Calculated properties

formula	symmetry	theory	result
V$_{2}$Ta$_{3}$Ge$_{3}$	P6$_{3}$/mcm, hexagonal	r2SCAN	states at Fermi level with spin-orbit coupling 0.61 per eV per atom
Au$_{4}$Ag$_{2}$Pd$_{3}$	C2/m, monoclinic	r2SCAN	states at Fermi level with spin-orbit coupling 0.31 per eV per atom
Al$_{2}$Au$_{2}$Nd	P4/nmm, tetragonal	r2SCAN	states at Fermi level with spin-orbit coupling 0.44 per eV per atom
La2MgPd4Sb3	P-4m2	r2SCAN	states at Fermi level with spin-orbit coupling 0.48 per eV per atom
SnTi$_{2}$N	P6$_{3}$/mmc, hexagonal	r2SCAN	states at Fermi level with spin-orbit coupling 0.71 per eV per atom
Ru$_{5}$FeTa$_{2}$B$_{2}$	P4/mbm, tetragonal	r2SCAN	states at Fermi level with spin-orbit coupling 0.33 per eV per atom; cohesive energy with spin-orbit coupling 6.74 eV/atom
MgZr2Ta	Pmmm	r2SCAN	states at Fermi level with spin-orbit coupling 1.17 per eV per atom; cohesive energy with spin-orbit coupling 5.00 eV/atom
Ac3Ni2AlO9	P-3m1	r2SCAN+U	states at Fermi level with spin-orbit coupling 0.08 per eV per atom
IrAg$_{3}$Br$_{7}$	Cm, monoclinic	r2SCAN+rVV10	states at Fermi level with spin-orbit coupling 0.43 per eV per atom
Nb$_{5}$Ta$_{2}$Ti$_{2}$	P$\bar{1}$, triclinic	r2SCAN	states at Fermi level with spin-orbit coupling 1.43 per eV per atom; cohesive energy with spin-orbit coupling 6.21 eV/atom
PtPd$_{3}$Te$_{8}$	C2/m, monoclinic	r2SCAN+rVV10	states at Fermi level with spin-orbit coupling 0.49 per eV per atom
SnZn$_{4}$Pd$_{3}$La$_{2}$	P$\bar{4}$m2, tetragonal	r2SCAN	states at Fermi level with spin-orbit coupling 0.56 per eV per atom
Zn$_{4}$Ti$_{3}$Hf	P4/mmm, tetragonal	r2SCAN	states at Fermi level with spin-orbit coupling 0.22 per eV per atom; cohesive energy with spin-orbit coupling 3.46 eV/atom
AlTiAu$_{2}$	Fm$\bar{3}$m, cubic	r2SCAN	states at Fermi level with spin-orbit coupling 0.44 per eV per atom
In$_{6}$Ir$_{4}$La	I$\bar{4}$2m, tetragonal	r2SCAN	states at Fermi level with spin-orbit coupling 0.67 per eV per atom
Bi$_{5}$Sb$_{7}$	Cm, monoclinic	r2SCAN+rVV10	states at Fermi level with spin-orbit coupling 0.03 per eV per atom